In4NP2Sb in P-4m2 by DFT (r2SCAN) -> conventional cell volume 197.9 Å³, number of formula units Z 1